Computed values

Compound & Symmetry & Theory & Formation energy [eV per atom] \\
\hline
Cs6H2Br3Cl & C2/m & r2SCAN+rVV10 & -1.48 \\